{"compound": "ceria (CeO2)", "space_group": "Fm-3m, no. 225", "system": "vacancy on the O sublattice (V_O)", "method": "DD-RSH-CAM", "remark": "further charges may be stable", "zero phonon line (hole capture at charge +1) [eV]": 3.35, "relaxation energy (hole capture at charge +1) [eV]": 1.12, "mean phonon energy (hole capture at charge +1) [meV]": 64, "lower bound on the Huang Rhys factor (hole capture at charge +1)": 17.6, "classical barrier to nonradiative capture (hole capture at charge +1) [eV]": 1.11, "emission peak if radiative (hole capture at charge +1) [eV]": 2.23}
{"compound": "Rh(111) on CaO(001) (rock salt structure)", "method": "r²SCAN+rVV10", "remark": "this method failed a lab check: a work of adhesion's change between two substrates", "work of separation [J/m²]": 1.17, "work of adhesion (at most twice the metal's surface energy) [J/m²]": 1.17, "contact angle [degrees]": 124}
{"compound": "orthorhombic Sr(OH)2", "space_group": "Pnma, no. 62", "system": "substitutional La on the Sr site (La_Sr), in the growth limit that most favours this defect", "method": "r²SCAN with HSE06 band edges", "remark": "further charges may be stable", "formation energy with Fermi level at valence band top (charge +1) [eV]": -2.94}
{"compound": "monoclinic BeS", "space_group": "Pc, no. 7", "system": "(100) facet", "method": "r²SCAN", "surface energy [J/m²]": 0.71}